Simulation summary

Crystal & Space group & Method & Result \\
\hline
CoAsTe & P2₁3 & r2SCAN+rVV10 & unit cell volume (12 atoms) 212.2 Å³ \\
Ni₂MnIn & Fm3̄m & PBE0 & unit cell volume 228.3 Å³; number of atoms in the cell 16 \\
CaMgS₂ & Imma & DFT (PBEsol) & volume of the conventional unit cell (32 atoms) 637.5 Å³; volume per atom 19.92 Å³ \\
HgAlSF & P3m1 & rVV10 & unit-cell volume (Z = 1) 94.54 Å³; volume per atom 23.63 Å³ \\